Calculated properties

Calculations on N on the O site in Ge0.3333O0.6667 glass (site-to-site average) with HSE06 (remark: this method failed its lab check; a learned potential made the glass) yield an effective correlation energy U (charge 0) of 1.62 eV.